Computed values

When BaPd2Zn2 (I4/mmm) is calculated with r2SCAN, the E above hull is 49 meV atom⁻¹, the energy of cohesion is 3.17 eV/atom, the Fermi-level density of states is 0.33 per eV per atom, the bare Sommerfeld coefficient is 3.90 mJ/(mol K²) and the ρ is 7.65 g/cc.